Simulation summary

r2SCANh run on rhombohedral CsTlPb2Cl6 (R3) finished: unit cell volume (hexagonal axes, Z = 3) = 1044 Å³
PET-OMat-S (machine-learned potential) run on hexagonal ZrRhAs (P-62m) finished: unit cell volume (Z = 3) = 151.2 Å³